DFT results

Ba<sub>3</sub>SrTaNbO<sub>9</sub> (#156) by DFT-PBEsol -> calculated band gap 3.2 eV
Mg<sub>5</sub>In<sub>4</sub> (#139) by DFT-r2SCAN -> states at the Fermi level 0.41 per eV per atom
SrFeCoSi<sub>2</sub> (#119) by DFT-r2SCAN -> log moment slope with log volume 2.91, hydrostatic bulk modulus 60.7 GPa
Se<sub>46</sub>S<sub>29</sub>Ge<sub>25</sub> glass by r2SCAN with HSE06's shift (remark: a learned potential made the glass; this method failed a lab check: Tauc gap, between like materials) -> calculated Tauc gap 1.923 eV
Nb<sub>4</sub>B<sub>2</sub>GeSe (#187), on the lattice of Nb4B2SnSe by DFT-r2SCAN -> mean distance to the nearest neighbour 2.419 Å, mean distance from the Ge site to its 12 nearest neighbours 3.099 Å
trinickel phosphide (Ni<sub>3</sub>P) (#63), (001) surface, 9.9 Å film by PBEsol+DMFT -> largest lasting moment of a d shell in the paramagnet 0.105 μB, largest instantaneous moment of a d shell 0.995 μB, mass enhancement of the quasiparticles 1.422
Cd<sub>4</sub>ZnS<sub>5</sub> (#160) by DFT-r2SCAN (remark: without LO-TO splitting) -> highest zone-center phonon frequency 326 cm-1
ZrTe (I41md) by the RPA on formation and cohesion (on r2SCAN's orbitals) -> cohesive energy by the RPA 5.13 eV per atom
SnSb<sub>2</sub>S<sub>2</sub>Te<sub>2</sub> (#160), +2.4% uniaxial strain along [1-100] by rVV10 -> lowest optical phonon at the zone centre (negative if imaginary) 26.38 cm⁻¹
Mo6BGe2 (P-31m) by HISS -> volume 16 Å³/atom
TiIr<sub>3</sub>(110) grown on GaP(110) by r2SCAN+rVV10 (remark: this method failed a lab check: work of separation) -> work of separation 3.61 J/m²
Ti<sub>2</sub>MoMn<sub>3</sub> (#123) by DFT-r2SCAN -> site moments (Ti) -0.39 μB, site moments (Mo) -0.22 μB